Sc4Ge2N [I4/mmm, tetragonal] by r²SCAN => cell volume (Z = 2) 255.8 Å³, volume per atom 18.27 Å³
cubic double perovskite Sr2CdWO6 [Fm-3m] by r²SCAN => cell volume 556.8 Å³, number of atoms in the cell 40
Na4CuTeO6 [P2/c, monoclinic] by r²SCAN => cell volume 279.8 Å³, number of formula units Z 2
Cd3SnSe4 [P4/mmm] by GGA-PBE => cell volume (Z = 1) 196.7 Å³